DFT results

## AgAl2Co (110) (Fm-3m), 6.4 Å slab
TASK results
near-Fermi-level density of states (DOS, window half-width ≈ 0.2 eV): 0.477 states/eV per atom